Simulation summary

According to r²SCAN+rVV10, C₂₂H₂₇Cl₂NSn [C2] has a conventional cell volume of 1048 Å³, a number of formula units Z of 2 and a volume per atom of 9.890 Å³.

According to r2SCAN meta-GGA, MnCoB [Fmmm] has a conventional cell volume (Z = 8) of 218.6 Å³.